Computed values

Compound  Space group  Functional  Result
CaMg5N4  P-3m1  r²SCAN  unit cell volume 122.4 Å³; number of formula units Z 1
Ca6PS4  Cmcm  r²SCAN  unit cell volume (Z = 4) 1075 Å³
CsCaYTe3  Cmcm  PBE  unit cell volume (24 atoms) 1012 Å³
CaPdCuZn  R3m  PET-OMat-S (machine-learned potential)  unit cell volume (hexagonal axes, 12 atoms) 240.0 Å³